Simulation summary

crystal  space group  functional  result
potassium lithium magnesium telluride KLiMgTe₂  I-4m2  DFT (PBEsol)  volume of the unit cell (Z = 2) 300.7 Å³; volume per atom 30.07 Å³
CsRbCa2Sb2  P4mm  DFT (r2SCAN)  volume of the unit cell (6 atoms) 256.0 Å³